Computed values

Q: What does DFT-HSE06 give for yttrium(II) oxide (space group R-3m)?
A: The calculated VBM–CBM gap is 0.00 eV.

Q: What does GW (G0W0 from r²SCAN) give for YCoO3 (space group Pnma)?
A: The calculated VBM–CBM gap is 1.59 eV.

Task: estimate the r²SCAN+rVV10 result for KLaHf2S6 (space group Pmc21).
Answer: calculated VBM–CBM gap 1.87 eV

Q: What does M06-SX give for Al6CuPt (space group P4/mmm)?
A: The calculated VBM–CBM gap is 0.00 eV.